1. SrSbF5 [Pbcm]: r2SCAN+rVV10 net moment 0.0 μB/atom
2. C7H4BrNSe [P21]: HSE06+D3 mean electron mass 2.18 m_e
3. NaLi3Au4Br8 [R-3m], -1.2% biaxial strain in the (0001) plane: PET-MAD-S 1.6 (machine-learned potential) volume 27 Å³/atom
4. Al3O3N [R-3m], holes: r2SCAN with spin–orbit coupling Seebeck coefficient at 900 K (doping 1e+18 per cm³) 870 μV/K, Seebeck coefficient at 900 K (doping 1e+19 per cm³) 672 μV/K, Seebeck coefficient at 900 K (doping 1e+20 per cm³) 474 μV/K, Seebeck coefficient at 900 K (doping 1e+21 per cm³) 279 μV/K